r2SCAN run on Ba3Zn4Ga4 (Immm) finished: volume of the conventional unit cell (Z = 2) = 560.8 Å³, volume per atom = 25.49 Å³